When ScMg3AlO6 in R3m is calculated with rigid-ion Morse (force field), the unit cell volume (hexagonal axes, 33 atoms) is 370.4 Å³ and the volume per atom is 11.22 Å³.
We ran DFT (LDA) on InGaAlP3 in Imm2 and found that its unit cell volume is 257.2 Å³ and its number of formula units Z is 2.